Computed values

1. rhombohedral Ba3Mg3Sb2AsH3 (R3): WC electron effective mass m* 0.28 m0
2. CsPbErCl6 (P312): r²SCAN+rVV10 electron effective mass m* 2.70 m0
3. triclinic Pb2B2O5 (P1): r2SCAN electron effective mass m* 1.20 m0
4. triclinic CsZnVP6O18 (P1): r²SCAN+U electron effective mass m* 31.00 m0
5. triclinic C10H5ClO3 (P-1): r²SCAN+rVV10 electron effective mass m* 5.60 m0
6. orthorhombic C8H5NOS2 (Pna2_1): r²SCAN+rVV10 electron effective mass m* 4.10 m0
7. tetragonal Cs2MnBr4Cl2 (I4/mmm): r²SCAN+U+rVV10 electron effective mass m* 1.50 m0
8. tetragonal Fr2SnBrCl5 (I4mm): r²SCAN+rVV10 electron effective mass m* 0.56 m0